Computed values

## Y₈PtTe₄Se₃ (space group R3̄m)
r2SCAN+rVV10 results
ρλ figure of merit along the worst transport axis: 42.0 ×10⁻¹⁶ Ω m²

## intermetallic La₃Cu₂Ga (space group Cmmm)
DFT-r2SCAN results
ρλ figure of merit along the worst transport axis: 20.6 ×10⁻¹⁶ Ω m²

## intermetallic Ti₁₂SnBi₃ (space group Pmmm)
DFT-r2SCAN results
ρλ figure of merit along the worst transport axis: 22.4 ×10⁻¹⁶ Ω m²
transport spin polarization: 34 %

## intermetallic Ba₂Ag₃ZnGa₄ (space group P4̄m2)
DFT-r2SCAN results
ρλ figure of merit along the worst transport axis: 36.4 ×10⁻¹⁶ Ω m²

## Ca2Pt4Zn3 (space group Cmce)
DFT-r2SCAN results
ρλ figure of merit along the worst transport axis: 26.5 ×10⁻¹⁶ Ω m²

## magnesium silver nitride (Mg₂AgN) (space group Cmcm)
DFT-r2SCAN results
ρλ figure of merit along the worst transport axis: 140 ×10⁻¹⁶ Ω m²

## intermetallic Fe₄RhPd₅ (space group C2/m)
DFT-r2SCAN results
ρλ figure of merit along the worst transport axis: 13.9 ×10⁻¹⁶ Ω m²
transport spin polarization: 67 %

## TaNb6W (space group Amm2)
DFT-r2SCAN results
ρλ figure of merit along the worst transport axis: 6.44 ×10⁻¹⁶ Ω m²

## intermetallic AgGa₄ (space group Imma)
DFT-r2SCAN results
ρλ figure of merit along the worst transport axis: 10.2 ×10⁻¹⁶ Ω m²

## Sc₄CPS₂ (space group P2/m)
DFT-r2SCAN results
ρλ figure of merit along the worst transport axis: 23.6 ×10⁻¹⁶ Ω m²

## intermetallic Y₃NiAg (space group C2/m)
DFT-r2SCAN results
ρλ figure of merit along the worst transport axis: 34.6 ×10⁻¹⁶ Ω m²
transport spin polarization: -11 %

## CaIrIn (space group P-62m)
DFT-r2SCAN results
ρλ figure of merit along the worst transport axis: 21.9 ×10⁻¹⁶ Ω m²

## lanthanum gold germanide (LaAuGe₂) (space group Cmcm)
DFT-r2SCAN results
ρλ figure of merit along the worst transport axis: 35.7 ×10⁻¹⁶ Ω m²

## scandium titanium nickel germanide (ScTi₂Ni₄Ge₄) (space group Immm)
DFT-r2SCAN results
ρλ figure of merit along the worst transport axis: 30.7 ×10⁻¹⁶ Ω m²

## Zr₃Ir₂CuGa₂Al (space group Amm2)
DFT-r2SCAN results
ρλ figure of merit along the worst transport axis: 157 ×10⁻¹⁶ Ω m²

## intermetallic NbV₂Ga₂ (space group P4/mbm)
DFT-r2SCAN results
ρλ figure of merit along the worst transport axis: 31.7 ×10⁻¹⁶ Ω m²